titanium(III) oxide chloride (TiOCl) in Pmmn by HSE06+D3 => cell volume (Z = 2) 98.88 Å³, volume per atom 16.48 Å³
Pt10SeS7 in P1 by r2SCAN => cell volume 307.8 Å³, number of formula units Z 1
D022 titanium trialuminide in I4/mmm by r2SCAN => unit cell volume 124.9 Å³, number of atoms in the cell 8, volume per atom 15.62 Å³
RhIr₂V in P4/mmm by HSE06 => cell volume V (Z = 1) 53.87 Å³, volume per atom 13.47 Å³